Within r2SCAN, HfTiN2 (P4/mmm) is found to have a ΔEf of -1.9 eV/atom. Within r2SCAN, Mn5Al (C2/m) is found to have a ΔEf of -0.1 eV/atom. Within r2SCAN, YbBi2O4Cl (P4/mmm) is found to have a ΔEf of -2.1 eV/atom. Within PBEsol, ZrGaAl (Pmma) (remark: doubtful: it relaxed to a cell whose proportions differ from the given one's by over 8%) is found to have a ΔEf of -0.5 eV/atom. Au2Sb3 (R-3m) was studied in r²SCAN+rVV10, where its ΔEf equals 0.0 eV/atom. Ni2TiRuCl12 (P312) was studied in r²SCAN+U+rVV10, where its ΔEf equals -1.1 eV/atom. KPdF5 (P2_12_12_1) was studied in r2SCAN, where its ΔEf equals -2.0 eV/atom. Within r2SCAN, tetragonal GeP is found to have a ΔEf of 0.1 eV/atom. When GeP (C2/m) is measured, the formation enthalpy is -21 kJ/mol (298.15 K). CaFe2In9 (P6/mmm) was studied in r2SCAN, where its ΔEf equals 0.0 eV/atom. Within r2SCAN, Ca2Au3Bi (P6/mmm) is found to have a ΔEf of -0.7 eV/atom. PrB6 (Pm-3m) was studied in optB88-vdW, where its ΔEf equals -0.5 eV/atom. Within r²SCAN+rVV10, RaH2Br4 (Fdd2) is found to have a ΔEf of -1.2 eV/atom. Ba5RhAg2 (C2/c) was studied in r2SCAN, where its ΔEf equals -0.2 eV/atom. K4SeCl2 (I4_1/amd) was studied in r²SCAN+rVV10, where its ΔEf equals -1.8 eV/atom. Within HSE06, NaAs3O4Br2 (Amm2) is found to have a ΔEf of -1.0 eV/atom. Zr5ZnAl4 (P4/mmm) was studied in r2SCAN, where its ΔEf equals -0.4 eV/atom.